First-principles data

| Formula | Space group | Case | Method | Remark | Result |
|---|---|---|---|---|---|
| AlGaCaS4 | P4/nbm, tetragonal | - | CAM-B3LYP | without LO-TO splitting | highest zone-center phonon 508 cm⁻¹ |
| Sr4Pt4Si | P42/n | - | r2SCAN meta-GGA | - | field gradient Vzz (Sr) -8.24 ×10²¹ V/m²; field gradient's asymmetry (Sr) 0.23; quadrupole coupling size (Sr) 60.7 MHz; highest NQR line (Sr) 10.1 MHz; field gradient Vzz (Si) 3.03 ×10²¹ V/m²; field gradient's asymmetry (Si) 0.00 |
| Co9Cu3O16 | Cm, monoclinic | - | r2SCAN+U | - | largest atomic moment 2.45 μB; magnetisation 0.00 T; lead of parallel spins over the best other order -12 meV per magnetic atom |
| barium ditelluride | I4/mcm, tetragonal | p-type conduction | HSE06 + spin-orbit coupling | - | Seebeck coefficient at 300 K (doping 1e+18 per cm³) 409 μV/K; Seebeck coefficient at 300 K (doping 1e+19 per cm³) 218 μV/K; Seebeck coefficient at 300 K (doping 1e+20 per cm³) 74 μV/K; Seebeck coefficient at 300 K (doping 1e+21 per cm³) 24 μV/K |
| WHfO4 | P21, monoclinic | - | r2SCAN+U | - | volume 12 Å³ per atom |
| ZrBa6O8 | Fm-3m, cubic | electrons in the conduction band | HSE06 + spin-orbit coupling | - | highest power factor over relaxation time (with a coefficient of at least 100 microvolt per K, 300 K) 9.6 ×10¹⁰ W/(m K² s) |
| In3Ba12O4 | Im-3, cubic | - | r2SCAN+rVV10 | - | volume 35 Å³ per atom |
| CsNpTe2Cl | P21/m | - | HSE06 hybrid DFT | - | theoretical least direct gap 1.47 eV |
| In3Ni4Y2 | Cmce, orthorhombic | - | r2SCAN meta-GGA | - | permittivity at 633 nm (ε1) -2.8; permittivity at 633 nm (ε2) 15 |
| Cd3HgMg2S3Te3 | P31m, trigonal | - | vdW-DF-C09 | - | transverse speed of sound in a polycrystal 1.420 km/s; elastic Debye temperature 156.6 K |
| SnFeF4 | P21/c, monoclinic | - | r2SCAN+U shifted to the HSE06 gap | - | onset of direct absorption at 1 per μm 3.80 eV; theoretical onset above band gap 0.87 eV; onset of direct absorption at 10 per μm 4.86 eV; direct absorption at 589 nm 0.00 per μm; efficiency of an ideal solar cell 0.5 μm thick by direct absorption 0.6 % |
| Mg2Si2As3P | C2, monoclinic | - | r2SCAN meta-GGA | - | shear modulus 34 GPa; Young's modulus 87 GPa |
| Sc2AuGe | P21/m | - | r2SCAN meta-GGA | - | interband ε2 (0.5 eV) 33; interband ε2 (0.75 eV) 17; interband ε2 (1 eV) 17; interband ε2 (1.25 eV) 17; interband ε2 (1.5 eV) 23; interband ε2 (2 eV) 18 |
| GaSc2N | R-3m, rhombohedral | - | r2SCAN meta-GGA | - | shear modulus 77.3 GPa; Young's modulus 190 GPa; Poisson ratio 0.23; density 4.61 g/cm³; hydrostatic bulk modulus 117 GPa; universal anisotropy index 0.53 |
| In2O3(110) [Ia-3] contacted by NiB(010) [Cmcm] | - | - | r2SCAN+rVV10 with HSE06 band edges | this method failed a lab check: a barrier's change between two metals on one substrate | electron barrier 0.17 eV; hole barrier 2.44 eV |
| IrTi2Hf | Immm, orthorhombic | - | r2SCAN meta-GGA | - | electrons per atom (filled shells, Hf 5d) 3.1; band centre from the Fermi level (filled shells, Hf 5d) -2.53 eV; electrons per atom (filled shells, Ti 3d) 2.9; band centre from the Fermi level (filled shells, Ti 3d) -1.47 eV; electrons per atom (filled shells, Ir 5d) 7.9; band centre from the Fermi level (filled shells, Ir 5d) -3.59 eV |